{"compound": "YAcBi2O6", "space_group": "R3, rhombohedral", "method": "r2SCAN", "volume of the conventional unit cell (hexagonal axes, 30 atoms) [Å³]": 507.9}
{"compound": "PbCd2S3", "space_group": "C2/c, monoclinic", "method": "r2SCAN", "volume of the conventional unit cell (24 atoms) [Å³]": 537.1}
{"compound": "LuVS4", "space_group": "C2/c", "method": "HSE06", "volume of the conventional unit cell (Z = 4) [Å³]": 468.0, "volume per atom [Å³]": 19.50}
{"compound": "tin monosulfide", "space_group": "P-6m2, hexagonal", "method": "HSE06", "volume of the conventional unit cell (Z = 1) [Å³]": 48.54}
{"compound": "BiTe3", "space_group": "R3m, rhombohedral", "method": "PBE+D4", "volume of the conventional unit cell (hexagonal axes, 12 atoms) [Å³]": 388.2}
{"compound": "Ge2Sn3SiN8", "space_group": "C2, monoclinic", "method": "LDA", "volume of the conventional unit cell [Å³]": 344.7, "number of formula units Z": 2, "volume per atom [Å³]": 12.31}
{"compound": "V3PbC", "space_group": "Cmcm", "method": "r2SCAN", "volume of the conventional unit cell (20 atoms) [Å³]": 286.8, "volume per atom [Å³]": 14.34}
{"compound": "Sc2TlC", "space_group": "R-3m, rhombohedral", "method": "r2SCAN", "volume of the conventional unit cell (hexagonal axes, 12 atoms) [Å³]": 223.6}
{"compound": "KCu(CO3)F", "space_group": "Pmc21, orthorhombic", "method": "r²SCAN+U", "volume of the conventional unit cell [Å³]": 179.3, "number of formula units Z": 2}
{"compound": "MgYAu2Zn2", "space_group": "P-3m1, trigonal", "method": "SevenNet-l3i5 (machine-learned potential)", "volume of the conventional unit cell [Å³]": 118.4, "number of atoms in the cell": 6, "volume per atom [Å³]": 19.73}
{"compound": "Lu4NO3", "space_group": "Pm-3m, cubic", "method": "optB86b-vdW", "volume of the conventional unit cell (Z = 1) [Å³]": 102.8}
{"compound": "InGa2P3", "space_group": "C222, orthorhombic", "method": "r2SCAN", "volume of the conventional unit cell [Å³]": 527.7, "number of atoms in the cell": 24}